Computed values

Crystal & Theory & Remark & Refractive index at 633 nm \\
\hline
glassy In$_{0.93}$Zn$_{0.07}$O$_{1.47}$ & r2SCAN with HSE06's shift & a learned potential made the glass & 2.160 \\
glassy Si–C–N–H (46 at.% Si, 25 at.% C, 19 at.% N and 10 at.% H, density 2.580 g/cm³) & r2SCAN with HSE06's shift & a learned potential made the glass; this method failed a lab check: refractive index & 2.531 \\
amorphous Sn57Ga20In17Zn6 oxide & r2SCAN with HSE06's shift & a learned potential made the glass & 2.058 \\